- La4PdPtI2 (P2/m): r2SCAN+rVV10 5d-projected local density of states at the Fermi level per eV per lanthanum atom 1.19, 4f-projected local density of states at the Fermi level per eV per lanthanum atom 0.15, 4d-projected local density of states at the Fermi level per eV per palladium atom 0.059, 5d-projected local density of states at the Fermi level per eV per platinum atom 0.053, 5p-projected local density of states at the Fermi level per eV per iodine atom 0.060
- ScVO2(SeO3)2 (P21/c), O_i: HSE06 (remark: further charges may be stable) (-2/0) level relative to the valence band maximum 3.08 eV, (-2/0) level's depth below the conduction band minimum 0.87 eV